[a learned potential, quasi-harmonic to first order, on a structure that the potential relaxed and DFT didn't] Cr1 Li1 Ni2 O4 (Cmmm, orthorhombic): orientationally averaged coefficient of linear thermal expansion α at 300 K from a machine-learned interatomic potential = 10.4 ppm/K, average linear CTE (300–1000 K, MLIP) = 12.3 ppm/K, average Grüneisen parameter at 300 K from a machine-learning potential = 1.52, αV KT (300 K, ML potential) = 5.43 MPa/K, axial thermal expansivity along a at T = 300 K using a machine-learned force field = 9.9 ppm/K, αb (300 K, MLIP) = 12.0 ppm/K
[a learned potential, quasi-harmonic to first order, on a structure that the potential relaxed and DFT didn't] KTlPb (P4/nmm): orientationally averaged coefficient of linear thermal expansion α at 300 K from a machine-learned interatomic potential = 29.9 ppm/K, average Grüneisen parameter at 300 K from a machine-learning potential = 1.55, αV KT (300 K, ML potential) = 1.84 MPa/K, axial thermal expansivity along a at T = 300 K using a machine-learned force field = 29.8 ppm/K, αb (300 K, MLIP) = 29.8 ppm/K, axial thermal expansivity (1/c)(dc/dT) at 300 K from an ML potential = 30.2 ppm/K